Calculated properties

Compound, Symmetry, System, Functional, Lattice thermal conductivity within one 100 nm grain (a) [W/(m K)], Lattice thermal conductivity within one 100 nm grain (b) [W/(m K)], Lattice thermal conductivity within one 100 nm grain (c) [W/(m K)]
MgAl2Te3Se, "P1, No. 1", 300 K, r²SCAN+rVV10, 2.8, 2.8, 3.4
NiGeF6, "P-31c, No. 163", 300 K, r²SCAN+U, 5.2, 5.2, 7.4
Ca2BiO2(AsO4), "Cmc21, No. 36", 300 K, DFT-r2SCAN, 1.4, 0.91, 2.0
K2Mn3(HPO3)4, R-3m, at 300 K, r²SCAN+U, 2.6, 2.6, 1.7